Calculations on LaZnSi (space group P-6m2) with r²SCAN yield a shear elastic modulus of 62.6 GPa, a tensile modulus of 149 GPa, a transverse contraction ratio of 0.19, a crystal density of 5.69 g/cc, a B of 80.2 GPa and a universal anisotropy index A^U of 0.11.